Simulation summary

[DFT-r2SCAN] B2 ZnZr: unit-cell volume (2 atoms) = 36.75 Å³, volume per atom = 18.37 Å³
[DFT-PBE] Al1 Ga3 In2 N6 (space group Pm): unit-cell volume = 155.6 Å³, number of formula units Z = 1
[DFT-PBEsol] strontium zirconium selenide (space group P6_3/mmc): unit-cell volume = 262.0 Å³, number of formula units Z = 2, volume per atom = 26.20 Å³
[DFT-HSE06] In2 Nb1 Rh3 (space group P4/mmm): unit-cell volume (Z = 1) = 96.39 Å³
[DFT-PBEsol] Al1 Br8 Mg2 Tl1 (space group Cmmm): unit-cell volume (24 atoms) = 693.5 Å³
[SevenNet-l3i5 (machine-learned potential)] Ge2 La2 Lu2 O1 (space group I4/mmm): unit-cell volume (Z = 2) = 327.9 Å³
[MACE-MPA-0 (machine-learned potential)] Pd1 Pt1 Si2 (space group Pmn2_1): unit-cell volume (Z = 2) = 119.6 Å³, volume per atom = 14.95 Å³
[DFT-HSE06] Ba2 O5 Se1 (space group Pnma): unit-cell volume (32 atoms) = 501.8 Å³
[DFT-r2SCAN] Ag4 Li5 Sb3 (space group P31m): unit-cell volume (Z = 3) = 670.0 Å³, volume per atom = 18.61 Å³
[SCAN+rVV10] Pb2AlNbO6 (space group Pmm2): unit-cell volume = 121.8 Å³, number of atoms in the cell = 10, volume per atom = 12.18 Å³
[MACE-MPA-0 (machine-learned potential)] R-phase bismuth ferrite: unit-cell volume (hexagonal axes, 30 atoms) = 394.0 Å³
[DFT-r2SCAN] Y2PdGa2 (space group C2/m): unit-cell volume = 428.8 Å³, number of formula units Z = 4
[DFT-HSE06] Ta2SiB (space group P63/mmc): unit-cell volume = 113.6 Å³, number of atoms in the cell = 8
[BEEF-vdW] Sr2FePtSn6 (space group Amm2): unit-cell volume = 532.2 Å³, number of formula units Z = 2
[DFT (LDA)] NaCl-type copper hydride: unit-cell volume = 54.08 Å³, number of formula units Z = 4
[DFT-r2SCAN] Mn1 Ni1 P1 (space group P4/nmm): unit-cell volume (6 atoms) = 74.89 Å³
[DFT-PBEsol] Co1 Fe5 Rh2 (space group I4/mmm): unit-cell volume (Z = 2) = 194.3 Å³
[DFT (LDA)] Pt1 Sn3 Te8 (space group C2/m): unit-cell volume = 683.0 Å³, number of atoms in the cell = 24
[DFT-r2SCAN] La1 Mn10 Si2 (space group C2): unit-cell volume (26 atoms) = 393.6 Å³
[DFT-PBEsol] Ba2 In1 O6 W1 (space group Fm-3m): unit-cell volume (Z = 4) = 558.4 Å³, volume per atom = 13.96 Å³
[DFT-r2SCAN] Ag1 Ga4 Ir3 La2 (space group P-4m2): unit-cell volume (Z = 1) = 194.0 Å³
[SevenNet-l3i5 (machine-learned potential)] SrPbTi2O6 (space group P4mm): unit-cell volume (10 atoms) = 128.1 Å³
[DFT (LDA)] Pd1 V5 (space group Cmmm): unit-cell volume (12 atoms) = 153.6 Å³, volume per atom = 12.80 Å³
[DFT-PBEsol] I4 K3 Rb1 (space group Cmmm): unit-cell volume = 712.3 Å³, number of formula units Z = 2
[DFT-r2SCAN] CaSiN2 (space group I-42d): unit-cell volume (16 atoms) = 191.7 Å³, volume per atom = 11.98 Å³
[DFT-PBEsol] CZTS (space group Aem2): unit-cell volume = 630.2 Å³, number of formula units Z = 4
[DFT-PBEsol] Ag1 I2 In1 (space group I4/mcm): unit-cell volume = 500.5 Å³, number of atoms in the cell = 16, volume per atom = 31.28 Å³
[DFT-PBEsol] Ga1 In2 N3 (space group P-3m1): unit-cell volume (6 atoms) = 69.15 Å³
[DFT-r2SCAN] Al5 Cu3 Y2 (space group Ibam): unit-cell volume = 700.8 Å³, number of formula units Z = 4
[PBE+D3(BJ)] Hf2 S3 Se1 (space group P3m1): unit-cell volume = 132.8 Å³, number of formula units Z = 1
[DFT-r2SCAN] As1 La1 O1 Rh1 (space group P4/nmm): unit-cell volume = 146.2 Å³, number of atoms in the cell = 8
[r2SCAN+rVV10] magnesium indium selenide (space group I-42m): unit-cell volume (Z = 2) = 392.6 Å³